DFT results

PET-OMAD-S (machine-learned potential) predicts that CdP₂ (space group #98) has a volume of the conventional unit cell (12 atoms) of 261.3 Å³.